Calculated properties

| formula | symmetry | system | functional | remark | result |
|---|---|---|---|---|---|
| amorphous O0.6364La0.1818Si0.1818 | - | missing oxygen atom | HSE06 hybrid DFT | this method failed its lab check; a learned potential made the glass | CTL standard deviation across sites, (+2/+1), relative to E_VBM 0.39 eV; CTL standard deviation across sites, (+1/0), relative to E_VBM 0.63 eV; CTL standard deviation across sites, (0/-1), relative to E_VBM 0.29 eV; CTL standard deviation across sites, (-1/-2), relative to E_VBM 0.37 eV; CTL standard deviation across sites, (+2/0), relative to E_VBM 0.45 eV; CTL standard deviation across sites, (0/-2), relative to E_VBM 0.20 eV |
| MgTlF3 | Pm-3m | - | r2SCAN + spin-orbit coupling | - | SOC-induced valence-band spin splitting 0.00 meV; spin-splitting coefficient αVB 0.00 eV Å; conduction band spin-splitting energy 0.00 meV; linear spin-splitting coefficient of the conduction band 0.00 eV Å |
| Os2CeSi2 | I4/mmm | - | GGA-PBEsol | - | blueshift of the highest-frequency Raman-active mode under 1% linear compression 32.2 cm⁻¹ |
| Zn4PdMg | F-43m | - | r2SCAN meta-GGA | - | Mg-site Vzz 0.00 ×10²¹ V/m²; Pd-site Vzz 0.00 ×10²¹ V/m²; Zn-site Vzz -2.63 ×10²¹ V/m²; asymmetry parameter η of the Zn EFG tensor 0.00; modulus of the zinc nuclear quadrupole coupling e²Qq/h 7.74 MHz; highest ν_NQR(Zn) 2.32 MHz |
| monoclinic HfO2 | P2_1/c | oxygen-site sulfur complexed with a missing hafnium atom | HSE06 hybrid DFT | the host may rearrange around S_O–v_Hf(+4); S_O–v_Hf can rearrange into a lower defect; S_O(+8) may not be converged; v_Hf(+1) can rearrange into a lower defect; the host may rearrange around v_Hf(+1); a lower state of v_Hf(+1) may be missing | association energy (energy released on pairing) for Fermi level at the host's own trapped hole's level 5.69 eV |
| InAgBaTe3 | P2_1/m | - | r2SCAN and r2SCAN+rVV10 | - | static εr 13.2 |
| SrAg2S2 | I41/amd | +1.5% uniaxial strain along [100], other dimensions held | HSE06 hybrid DFT | - | ⟨dNN⟩ 2.505 Å; minimum first-shell coordination distance d_min of S 2.383 Å; longest center-to-vertex distance in the S coordination polyhedron 2.388 Å |
| FeY | R-3m | - | r2SCAN+rVV10 | - | total magnetic moment per atom 0.77 μB per atom |
| GdCo2B2 | I4/mmm | - | HISS | - | N(E) within ~0.2 eV of EF 0.209 states/eV per atom; spin polarisation in the vicinity of the Fermi level 12.71 %; maximum atom-resolved spin moment 7.102 Bohr magnetons |
| Ca2SrTeO6 | P2_1/c | - | HSE06 hybrid DFT | - | computed Eg 5.14 eV |
| Sc2PBr2 | P-3m1 | - | r2SCAN+rVV10 | - | visible light transmission (VLT) through a 10 nm film 59 %; hyperbolic window width 1.13 eV; mean imaginary dielectric constant ε₂ due to interband transitions at wavelengths of 800 to 2500 nm 0.15 |
| PrPS | Pnma | - | r2SCAN meta-GGA | - | mean Bader basin volume V_Bader of Pr 19.1 Å³; mean Bader basin volume V_Bader of P 22.7 Å³; mean Bader basin volume V_Bader of S 26.2 Å³ |
| Be2K2Rb4O5 | C2/m | - | r2SCAN meta-GGA | - | effective hole mass along a direction tilted 3° from the normal to the a–b plane 9.9 m₀; b-axis hole mass mh,b 11 m₀; hole effective mass at 3° from the a axis 15 m₀ |
| bixbyite-type Tm2S3 | - | - | r2SCAN meta-GGA | - | electron occupation of the 5d subshell per thulium atom 1.7; electron occupation of the 3p subshell per sulfur atom 4.8; occupied S 3p band center relative to the valence band maximum -1.86 eV |
| anorthite (Al2CaSi2O8) | P-1 | p-type carriers | HSE06 + spin-orbit coupling | The holes are so heavy that they may hop rather than move in bands, which the calculation assumes | peak thermoelectric power factor per relaxation time at 600 K 6.2 ×10¹⁰ W/(m K² s); peak thermoelectric power factor per relaxation time at 900 K 6.3 ×10¹⁰ W/(m K² s) |
| SnAu2MgLi4 | P-4m2 | - | r2SCAN meta-GGA | - | minimum Li–Au interatomic distance 2.77 Å; minimum Mg–Au interatomic distance 2.77 Å; Li–Li nearest-neighbor distance 2.78 Å; minimum Li–Sn interatomic distance 2.80 Å |